Simulation summary

At the r2SCAN+rVV10 level, Ba3MnS9U2 (No. 164) shows an electric field gradient Vzz at Mn of 0.116 ×10²¹ V/m², a quadrupole asymmetry parameter for manganese of 0.00, a Mn quadrupolar coupling magnitude of 0.927 MHz and a highest NQR transition frequency for Mn of 0.278 MHz.